First-principles data

Na5SrNbP4 (Cc) by DFT-r2SCAN -> E_hull 0.0 meV atom⁻¹, cohesive energy 3.24 eV atom⁻¹, theoretical density 2.53 g/cm3
a-SiO2, tungsten replacing silicon by DFT-HSE06 (remark: this method failed its lab check; a learned potential made the glass; HSE06 spreads holes too much in silica) -> std. dev. of the +2/+1 charge transition level (above VBM, over sites) 0.12 eV, std. dev. of the +1/0 charge transition level (above VBM, over sites) 0.33 eV, std. dev. of the 0/-1 charge transition level (above VBM, over sites) 0.46 eV